Calculated properties

At the hybrid DFT (HSE06) level, a Si-on-Al antisite defect (Si_Al) in Al2 O7 Si2 (C2/c, #15) shows a charge-state transition level (-2/-3) referenced to the VBM of 6.83 eV and a charge-state transition level (-2/-3) under the CBM of 0.36 eV. According to hybrid DFT (HSE06), Ir1 Li1 O6 Te1 (P-31c, #163) has a computed minimum direct band gap of 0.96 eV.